La5RhAu2N [Cmc21]
functional: DFT-r2SCAN
ρλ along the worst axis: 66.4 ×10⁻¹⁶ Ω m²

Y2AlSn2 [Immm]
functional: DFT-r2SCAN
ρλ along the worst axis: 27.1 ×10⁻¹⁶ Ω m²

ZrW2B4 [Immm]
functional: DFT-r2SCAN
ρλ along the worst axis: 12.2 ×10⁻¹⁶ Ω m²

In2Ta3S6 [R32]
functional: DFT-r2SCAN
ρλ along the worst axis: 646 ×10⁻¹⁶ Ω m²

Zr5Au3 [P63/mcm]
functional: DFT-r2SCAN
ρλ along the worst axis: 43.7 ×10⁻¹⁶ Ω m²
transport spin polarization Pt: 2 %

Mg3IrAl3Si2 [P-62m]
functional: DFT-r2SCAN
ρλ along the worst axis: 12.9 ×10⁻¹⁶ Ω m²

Y3Pd8Zn [R3m]
functional: DFT-r2SCAN
ρλ along the worst axis: 23.4 ×10⁻¹⁶ Ω m²

BaMgAg4In2 [R-3m]
functional: DFT-r2SCAN
ρλ along the worst axis: 34.7 ×10⁻¹⁶ Ω m²

TaGeSi [P3212]
functional: DFT-r2SCAN
ρλ along the worst axis: 18.4 ×10⁻¹⁶ Ω m²

PdCu4Ga [P-3m1]
functional: DFT-r2SCAN
ρλ along the worst axis: 8.81 ×10⁻¹⁶ Ω m²

BaSrZnGa [R3m]
functional: r²SCAN+rVV10
ρλ along the worst axis: 69.7 ×10⁻¹⁶ Ω m²
transport spin polarization Pt: -23 %

Ba2RhSbN [P4/mmm]
functional: r²SCAN+rVV10
ρλ along the worst axis: 80.8 ×10⁻¹⁶ Ω m²

La5Se5S [C2/m]
functional: r²SCAN+rVV10
ρλ along the worst axis: 37.7 ×10⁻¹⁶ Ω m²

Ti5Si2Bi2 [Cmce]
functional: DFT-r2SCAN
ρλ along the worst axis: 32.3 ×10⁻¹⁶ Ω m²

BaAu2In2 [Pnma]
functional: DFT-r2SCAN
ρλ along the worst axis: 30.5 ×10⁻¹⁶ Ω m²

Ti3NbFe4 [P4/mmm]
functional: DFT-r2SCAN
ρλ along the worst axis: 10.5 ×10⁻¹⁶ Ω m²
transport spin polarization Pt: 34 %